First-principles data

- Ra2Mn2OSe2F2 in I4/mmm: r2SCAN shifted to the HSE06 gap ordinary refractive index at 589 nm 2.29, c-axis refractive index at 589 nm 2.18